First-principles data

Q: What does AM05 give for rhombohedral Sc2S3 (R-3)?
A: The unit cell volume (hexagonal axes, Z = 6) is 638.3 Å³ and the volume per atom is 21.28 Å³.